Calculated properties

According to r2SCAN meta-GGA, Ba2Ag2Au15 (space group R-3m) has a CIELAB lightness L* of 84, an a* value of 4, a CIE b* of 19 and a C*_ab of 20.

According to r2SCAN meta-GGA, Cu2Pt9Ta (space group P4/mmm, #123) has a CIELAB lightness L* of 86, an a* value of -3, a CIE b* of 4 and a C*_ab of 5.

At the r2SCAN meta-GGA level, PtNb4C2 (space group Cmcm, #63) shows a CIELAB lightness L* of 78, an a* value of 3, a CIE b* of 4 and a C*_ab of 5.

At the r2SCAN meta-GGA level, Ga2Ti6C (space group P4/mmm, #123) shows a CIELAB lightness L* of 77, an a* value of -2, a CIE b* of 1 and a C*_ab of 2.

According to r2SCAN meta-GGA, YCuZnGa2 (space group I-4m2) has a CIELAB lightness L* of 74, an a* value of 2, a CIE b* of 1 and a C*_ab of 3.

At the r2SCAN meta-GGA level, Ti3Zr3GeSi2 (space group P-62m, #189) shows a CIELAB lightness L* of 74, an a* value of 10, a CIE b* of 5 and a C*_ab of 11.

At the r2SCAN meta-GGA level, Al4Au2Y3 (space group C2/m, #12) shows a CIELAB lightness L* of 76, an a* value of 4, a CIE b* of 4 and a C*_ab of 6.

According to r2SCAN meta-GGA, Hf3TiPt2N (space group Immm) has a CIELAB lightness L* of 76, an a* value of 1, a CIE b* of 2 and a C*_ab of 3.

At the r2SCAN meta-GGA level, Ru2Y5Sb (space group I4/mcm, #140) shows a CIELAB lightness L* of 77, an a* value of 2, a CIE b* of 3 and a C*_ab of 3.

According to r2SCAN meta-GGA, Pd3Ba2 (space group Cmce, #64) has a CIELAB lightness L* of 72, an a* value of -1, a CIE b* of -2 and a C*_ab of 2.

At the r2SCAN meta-GGA level, InLaSr (space group P3m1, #156) shows a CIELAB lightness L* of 77, an a* value of 0.00, a CIE b* of 5 and a C*_ab of 5.

At the r2SCAN meta-GGA level, TaHfSb (space group I4/mmm, #139) shows a CIELAB lightness L* of 76, an a* value of -3, a CIE b* of 3 and a C*_ab of 5.

According to r2SCAN meta-GGA, YTaCo4B4 (space group P4/mmm) has a CIELAB lightness L* of 77, an a* value of 2, a CIE b* of 3 and a C*_ab of 4.

According to r2SCAN meta-GGA, Hf2ScAs3 (space group C2/m, #12) has a CIELAB lightness L* of 67, an a* value of 1, a CIE b* of -5 and a C*_ab of 5.

At the r2SCAN meta-GGA level, InZn3Pd4 (space group R-3m, #166) shows a CIELAB lightness L* of 79, an a* value of 9, a CIE b* of 10 and a C*_ab of 14.

At the r2SCAN meta-GGA level, PdCaBa3 (space group Pm-3m, #221) shows a CIELAB lightness L* of 79, an a* value of 2, a CIE b* of 23 and a C*_ab of 24.